{"compound": "Mn3V2O8", "space_group": "Cmce", "system": "gap: own, wavelength: 496, thickness: 200", "method": "r2SCAN+U", "calculated height of the onset of absorption above the band gap [eV]": 0.07, "calculated Kane energy of the transition across the least direct gap [eV]": 0.27, "refractive index at 496 nm": 3.19, "birefringence at 496 nm": 0.426}
{"compound": "trigonal ZnGa4Se5", "space_group": "P-3m1, No. 164", "method": "an independent-particle absorption spectrum (r2SCAN, shifted to HSE06's gap)", "calculated height of the onset of absorption above the band gap [eV]": 0.19, "birefringence at 589 nm": 0.015, "refractive index at 589 nm": 2.89}
{"compound": "tetragonal Na2CaP4O12", "space_group": "P4/nbm, No. 125", "system": "gap: HSE06, wavelength: 589, thickness: 500", "method": "an independent-particle absorption spectrum (r2SCAN, shifted to HSE06's gap)", "calculated height of the onset of absorption above the band gap [eV]": 0.49, "refractive index at 589 nm": 1.58, "birefringence at 589 nm": 0.015}
{"compound": "SrCa(SO4)2", "space_group": "Pmmn", "system": "gap: HSE06, wavelength: 589, thickness: 500", "method": "an independent-particle absorption spectrum (r2SCAN, shifted to HSE06's gap)", "calculated height of the onset of absorption above the band gap [eV]": 0.99, "refractive index at 589 nm": 1.61, "birefringence at 589 nm": 0.038}
{"compound": "monoclinic Na3Mg2SbS6", "space_group": "C2/m, No. 12", "system": "gap: HSE06, wavelength: 225, thickness: 500", "method": "an independent-particle absorption spectrum (r2SCAN, shifted to HSE06's gap)", "calculated height of the onset of absorption above the band gap [eV]": 0.24, "refractive index at 225 nm": 3.44, "birefringence at 225 nm": 0.182}
{"compound": "rhombohedral MgFeScO4", "space_group": "R3m, No. 160", "system": "gap: HSE06, wavelength: 193, thickness: 500", "method": "an independent-particle absorption spectrum (r2SCAN+U, shifted to HSE06's gap)", "calculated height of the onset of absorption above the band gap [eV]": 0.11, "refractive index at 193 nm": 2.30, "birefringence at 193 nm": 0.430}